Q: What does LDA give for the (100) surface of BaFe2PAs (space group I4mm) (3.8 Å film)?
A: The work function is 4.53 eV.

Q: What does LDA give for ScAuGe (space group #186) ((0001) in-plane biaxial strain of +1%)?
A: The calculated band gap is 0.00 eV.

Q: What does r2SCAN+rVV10 give for TlAuTe2 (space group Cmcm) (no spin)?
A: The density is 8.75 g/cm³, the cohesive energy is 2.87 eV/atom and the states at Fermi level is 0.26 per eV per atom.

Q: What does r2SCAN give for V2O(PO4) (space group #2)?
A: The volume is 10.1 Å³ per atom.